compound  space group  case  functional  result
Au2I4RbTl  I222  -  rev-vdW-DF2  Debye characteristic temperature from elastic data 71.04 K
Br5ClRb2Re  I4mm  -  r2SCAN+rVV10  E_form -1.29 eV per atom
CuFeKSe2  I-4m2  -  r2SCAN shifted to the HSE06 gap  static refractive index n(0) 2.37; optical permittivity ε_opt 5.59; index of refraction at 589 nm 2.58; birefringence Δn at long wavelengths 0.157; 589 nm birefringence 0.206; threshold energy for direct absorption of 1 per micrometer 2.48 eV
NaCl-type GaTe  -  +0.75% biaxial strain in the (001) plane  DFT-PBEsol  lowest zone-center optical phonon frequency (negative if imaginary) 81.55 cm-1